Simulation summary

We ran r2SCAN on orthorhombic V2Na2Br5Cl in Amm2 (remark: not the ground state; doubtful: two programs disagree under PBEsol) and found that its cell volume is 593.9 Å³ and its number of formula units Z is 2.
We ran PBE on tetragonal SnZn3 in I4/mmm and found that its cell volume (8 atoms) is 149.4 Å³.
When CuMnOSe in Pc is calculated with r²SCAN+rVV10, the cell volume (80 atoms) is 1278 Å³.
We ran r²SCAN+U on rhombohedral TiCa4O5 in R-3m and found that its cell volume (hexagonal axes, Z = 6) is 784.2 Å³.